Calculated properties

formula  symmetry  case  theory  remark  result
BaSrPtSi  R3m  -  r2SCAN+rVV10  -  imaginary part of the interband dielectric function at 0.5 eV 49; imaginary part of the interband dielectric function at 0.75 eV 32; imaginary part of the interband dielectric function at 1 eV 22; imaginary part of the interband dielectric function at 1.25 eV 25; imaginary part of the interband dielectric function at 1.5 eV 14; imaginary part of the interband dielectric function at 2 eV 8.1
Na2LuMoO4(PO4)  #73  oxygen vacancy, site 16f at 0.24 0.01 0.57  HSE  further charges may be stable  trap level Et − Ev (+2/0) 3.70 eV; trap depth Ec − Et (+2/0) 2.01 eV
GdAsO3  #14  -  r²SCAN  -  mean atoms-in-molecules (AIM) basin volume for Gd 14.6 Å3; mean atoms-in-molecules (AIM) basin volume for As 11.9 Å3; mean atoms-in-molecules (AIM) basin volume for O 12.8 Å3
AgGe2As3  #9  -  r2SCAN+SOC  The undoped crystal's own electrons and holes change the coefficient by 10 μV/K or more up to 10²⁰ per cm³ at 300 K, up to 10²⁰ at 600 K and up to 10²¹ at 900 K, and the second set's often at heavier doping and lower temperature too. Those values, of which some even have their sign reversed, hang on the overlap, and on giving electrons and holes the same relaxation time. r2SCAN can close a real gap. HSE06 gives these bands no gap  undoped Seebeck coefficient at 300 K 17 μV/K; undoped Seebeck coefficient at 600 K 8 μV/K; undoped Seebeck coefficient at 900 K -12 μV/K